compound  space group  functional  remark  result  measured
Cs3CmF6  P21/c  r2SCAN meta-GGA  -  energy above the convex hull 18 meV atom⁻¹; cohesive energy Ec 4.55 eV/atom; ρ 5.08 g/cc; net magnetisation 7 μB per formula unit; formation energy with SOC -3.428 eV/atom  -
Cs2Hg3Se4  #72  r2SCAN+rVV10  -  energy above the convex hull 0.0 meV atom⁻¹; cohesive energy Ec 2.38 eV/atom; ρ 6.81 g/cc; formation energy with SOC -0.761 eV/atom  density 6.83 g/cm³ (orthorhombic, X-ray density)
Ba2F2O2Zn  #139  r2SCAN meta-GGA  -  energy above the convex hull 66 meV atom⁻¹; cohesive energy Ec 4.88 eV/atom; ρ 5.93 g/cc  -
Bi2HgK4  #166  r2SCAN+rVV10  -  energy above the convex hull 14 meV atom⁻¹; cohesive energy Ec 1.83 eV/atom; ρ 4.05 g/cc; formation energy with SOC -0.483 eV/atom  -
C12H34Cl2N2O2  P-1  r2SCAN+rVV10  -  energy above the convex hull 93 meV atom⁻¹; cohesive energy Ec 3.98 eV/atom; ρ 1.21 g/cc  -
CsLaO6Se2  #15  r2SCAN meta-GGA  -  energy above the convex hull 0.0 meV atom⁻¹; cohesive energy Ec 4.58 eV/atom; ρ 4.68 g/cc  -
NO3PSr2  #62  r2SCAN meta-GGA  -  energy above the convex hull 0.0 meV atom⁻¹; cohesive energy Ec 5.54 eV/atom; ρ 4.56 g/cc  -
AsFe2I8  #8  r2SCAN+U+rVV10  -  energy above the convex hull 86 meV atom⁻¹; ρ 4.74 g/cc; formation energy with SOC -0.211 eV/atom  -
LaPm2Rb3Te6  #12  r2SCAN+rVV10  4f levels left out  energy above the convex hull 1 meV atom⁻¹; ρ 5.14 g/cc  -
AuCsK2O  #123  r2SCAN+rVV10  -  energy above the convex hull 74 meV atom⁻¹; cohesive energy Ec 2.64 eV/atom; ρ 4.53 g/cc; formation energy with SOC -0.758 eV/atom  -
NiPuF6  R-3  r2SCAN+U  -  energy above the convex hull 56 meV atom⁻¹; ρ 5.94 g/cc; formation energy with SOC -3.277 eV/atom  -
Cl6PoTl2  #14  r2SCAN+rVV10  -  energy above the convex hull 0.0 meV atom⁻¹; cohesive energy Ec 2.79 eV/atom; ρ 5.27 g/cc; formation energy with SOC -1.013 eV/atom  -